First-principles data

## PuNiIr (space group Imma)
r²SCAN results
interband ε2 (0.5 eV): 99
interband ε2 (0.75 eV): 67
interband ε2 (1 eV): 52
interband ε2 (1.25 eV): 47
interband ε2 (1.5 eV): 40
interband ε2 (2 eV): 25

## P63/mmc WS2(0001) on Pnma YCrO3(110)
r²SCAN+rVV10 results
work of separation: 0.43 J/m²
shortest distance across: 2.86 Å
interface dipole: -0.07 eV

## orthorhombic Pt2AuZn4(010) (space group No. 65), outermost layer Pt, subsurface 2 Zn
r²SCAN results
work function: 4.8 eV

## trigonal In2Se (space group No. 164)
r²SCAN+rVV10 results
mean Bader basin volume (In): 25.1 Å³
mean Bader basin volume (Se): 29.7 Å³